Computed values

Task: estimate the r²SCAN result for Zr2Pd3Cd in P4mm, #99.
Answer: resistivity at 300 K of a square wire 8 nm wide in r2SCAN, with any correction for spin-orbit coupling 43.2 μΩ cm, Drude lifetime of the electrons at 300 K in r2SCAN, with any correction for spin-orbit coupling 13.6 fs, phonon-limited resistivity at 77 K by Ziman's formula in r2SCAN, with any correction for spin-orbit coupling 5.38 μΩ cm, plasma energy in r2SCAN, with any correction for spin-orbit coupling 3.53 eV, rise of the phonon-limited resistivity with temperature at 300 K in r2SCAN, with any correction for spin-orbit coupling 0.351 % per K and ratio of the highest to the lowest resistivity by direction 1.42

Task: estimate the r²SCAN result for Pd3Zn2 in Cmmm (spin-orbit: if heavy).
Answer: resistivity at 300 K of a square wire 8 nm wide in r2SCAN, with any correction for spin-orbit coupling 19.3 μΩ cm

Q: What does r²SCAN give for MgSc2S3 in Immm, #71 (spin-orbit: if heavy)?
A: The resistivity at 300 K of a square wire 8 nm wide in r2SCAN, with any correction for spin-orbit coupling is 34.5 μΩ cm.

Q: What does r²SCAN give for Ti5Be2B8 in Amm2, #38 (spin-orbit: if heavy)?
A: The resistivity at 300 K of a square wire 8 nm wide in r2SCAN, with any correction for spin-orbit coupling is 20.8 μΩ cm.

Task: estimate the r²SCAN result for LiPdGa in P-3m1, #164 (spin-orbit: if heavy).
Answer: resistivity at 300 K of a square wire 8 nm wide in r2SCAN, with any correction for spin-orbit coupling 16.2 μΩ cm

Task: estimate the r²SCAN result for YRhAl5 in P4/mmm (spin-orbit: if heavy).
Answer: resistivity at 300 K of a square wire 8 nm wide in r2SCAN, with any correction for spin-orbit coupling 21.8 μΩ cm